Computed values

At the band alignment in G0W0 (on r2SCAN's bands) level, the (010) surface plane of orthorhombic ZnGaOF3 [Pmn2_1] shows a surface quasiparticle ionisation energy (IE) from G_0W_0 of 9.85 eV and an E_vac − E_CBM (G0W0, most stable face) of 4.02 eV.